Computed values

Task: estimate the PBE result for NbWCN [P3m1].
Answer: volume of the conventional unit cell (Z = 3) 130.9 Å³

Q: What does r²SCAN+rVV10 give for Sc4CoNi3Ga8 [Cm]?
A: The unit cell volume (32 atoms) is 484.4 Å³.